DFT results

r2SCAN+U predicts that Rb2CuNiCl6 [I4/mmm] has a CBM effective mass of 3.40 m_0.
r2SCAN+rVV10 gives C13H14FNO2S2Si [P-1, no. 2] a CBM effective mass of 46.00 m_0.